r2SCAN run on ScZr2Ga2 intermetallic (space group P4/mbm, #127), (310) facet finished: r2SCAN-calculated hydrogen adsorption energy ΔE_H = -1.45 eV